Computed values

When Si₂GeO₆ [C2, no. 5] is calculated with GGA-PBEsol, the unit cell volume (Z = 2) is 235.5 Å³.
When 9R-ZnS [R3m] is calculated with PET-OMAD-S (machine-learned potential), the unit cell volume (hexagonal axes, 18 atoms) is 346.1 Å³ and the volume per atom is 19.23 Å³.
When NiAgAl₂ [Fm3̄m, no. 225] is calculated with EAM (force field), the unit cell volume (Z = 4) is 254.4 Å³ and the volume per atom is 15.90 Å³.
When V₃Al [Cmmm, no. 65] is calculated with PET-MAD-S 1.6 (machine-learned potential), the unit cell volume is 110.4 Å³, the number of formula units Z is 2 and the volume per atom is 13.80 Å³.